Calculated properties

1. CsBr in P63/mmc, started as wurtzite: MS2 (remark: doubtful: it includes the strain energy of another functional's geometry) relative energy E_rel vs. the CsCl-type polymorph 37.34 meV atom⁻¹